| Compound | Space group | Functional | Result |
|---|---|---|---|
| Cs3BAs2 | #15 | r2SCAN+rVV10 | vibrational contribution to the entropy at 50 K 78.0 J/(mol K); vibrational contribution to the entropy at 100 K 150.0 J/(mol K); vibrational contribution to the entropy at 200 K 235.8 J/(mol K); vibrational contribution to the entropy at 298 K 289.2 J/(mol K); vibrational contribution to the entropy at 600 K 388.2 J/(mol K); vibrational contribution to the entropy at 1000 K 463.2 J/(mol K) |
| AlVO4 | #63 | r2SCAN meta-GGA | mean linear expansion coefficient α at 300 K 4.929 ppm/K; thermodynamic Grüneisen parameter γ_th at 300 K 0.667; Cp (300 K) 101.28 J/(mol K); entropy at 298.15 K 81.30 J/(mol K) |